formula	space group	system	method	electronic heat capacity coefficient γ [mJ/(mol K²)]
C2CdGaMn4	#187	on the lattice of Mn4ZnGaC2	PBEsol+DMFT	170.16
AgNi2SbTe4	#121	-	PBEsol+DMFT	19.176